Q: What does r2SCAN and PBEsol+U give for MnThSe₃ in Cmcm?
A: The static k value is 26.9.

Q: What does r2SCAN meta-GGA give for Zn₂AlO₂N in Cmc2₁?
A: The static k value is 8.9.

Task: estimate the r2SCAN meta-GGA result for CsAgMgTe₂ in I4̄m2 (+1.5% uniaxial strain along [100]).
Answer: static k value 9.8

Task: estimate the DFT-LDA result for ilmenite-type magnesium titanate.
Answer: static k value 18.2
As measured, it has a static permittivity of 17 (ceramic, at 5 GHz).

Task: estimate the r2SCAN meta-GGA result for Cs₂GeF₂Cl₄ in I4/mmm.
Answer: static k value 5.8

Q: What does DFT (PBEsol) give for Sr₂ZrO₃F₂ in P4/nmm (on the lattice of Sr2TiO3F2)?
A: The static k value is 11.7.

Q: What does r2SCAN+D3(BJ) give for MgGa2Se2Te2 in C2 (+2% biaxial strain in the (100) plane)?
A: The static k value is 9.6.

Q: What does r2SCAN+U and HSE06 give for Y2NiF8 in C2/m?
A: The static k value is 7.9.

Q: What does DFT (PBEsol) give for rocksalt sodium chloride (+0.8% biaxial strain in the (110) plane)?
A: The static k value is 6.2.
Experimentally, unstrained NaCl (halite, Fm-3m) has a static permittivity of 5.9 (at 1 MHz).

Q: What does r2SCAN meta-GGA give for Mg₂CdZnTe₄ in Cm (-1.5% uniaxial strain along [010])?
A: The static k value is 8.8.

Q: What does r2SCAN and r2SCAN+rVV10 give for TlTbSe₂ in R3̄m?
A: The static k value is 21.0.

Q: What does r2SCAN+U and HSE06 give for Mg₃Ni₃PdO₈ in R3̄m?
A: The static k value is 9.4.

Q: What does DFT (PBEsol) give for TlSbF6 in C2/m?
A: The static k value is 5.0.

Q: What does DFT (PBEsol) give for La₃GaO₆ in Cmc2₁ (at 12 GPa)?
A: The static k value is 14.4.

Task: estimate the DFT (PBEsol) result for ThOsH₆ in R3̄m.
Answer: static k value 42.1

Q: What does r2SCAN meta-GGA give for Ca₂MoO₅ in C2?
A: The static k value is 9.7.

Task: estimate the r2SCAN and r2SCAN+rVV10 result for RbTbCdTe3 in Cmcm.
Answer: static k value 12.3

Q: What does PBEsol+U give for CuFeP2O7 in P1?
A: The static k value is 13.8.

Task: estimate the r2SCAN and r2SCAN+rVV10 result for Ca₅Se₄S in Immm.
Answer: static k value 10.8

Q: What does r2SCAN+U and HSE06 give for CsFe(HPO₄)F₂ in C222₁?
A: The static k value is 9.3.

Task: estimate the r2SCAN meta-GGA result for Mg₂Zn₂STeSe₂ in Pmm2.
Answer: static k value 8.4

Q: What does r2SCAN meta-GGA give for CdB₂SiO₆ in R3̄?
A: The static k value is 8.8.

Task: estimate the r2SCAN and HSE06 result for TlV5S8 in Cm.
Answer: static k value 19.1

Task: estimate the r2SCAN+rVV10 and HSE06 result for K₆MnS₄ in P6₃mc.
Answer: static k value 6.5